Computed values

the hcp Pt (10-10) surface (P6_3/mmc, no. 194) (9.6 Å slab) was studied in DFT-PBE, where its mean density of states in a window of roughly ±0.4 eV centred on E_F equals 1.284 states/eV per atom. Within DFT-PBE, RuTiCaBaO6 (Pmmm, no. 47) is found to have a mean density of states in a window of roughly ±0.4 eV centred on E_F of 0.378 states/eV per atom. Within DFT-PBE, VScB4 (Pmmm, no. 47) is found to have a mean density of states in a window of roughly ±0.4 eV centred on E_F of 0.239 states/eV per atom. Within RPBE, a neutral C vacancy (V(C)) in YbC6 (P6_3/mmc, no. 194) (56-atom host supercell) is found to have a mean density of states in a window of roughly ±0.4 eV centred on E_F of 0.205 states/eV per atom. Within rev-vdW-DF2, a neutral Mo vacancy in ZrMoSe2Te2 (Pm) (24-atom cell) is found to have a mean density of states in a window of roughly ±0.4 eV centred on E_F of 0.625 states/eV per atom. CoB (Cmcm, no. 63) was studied in DFT-PBE, where its mean density of states in a window of roughly ±0.4 eV centred on E_F equals 0.468 states/eV per atom. Within DFT-PBEsol, MoTa (P4/nmm, no. 129) (4/4 SL) is found to have a mean density of states in a window of roughly ±0.4 eV centred on E_F of 0.694 states/eV per atom. Within DFT-PBE, a Mo substitutional (Mo(Ta)) in bcc Ta (6.25% Mo-doped) is found to have a mean density of states in a window of roughly ±0.4 eV centred on E_F of 1.253 states/eV per atom.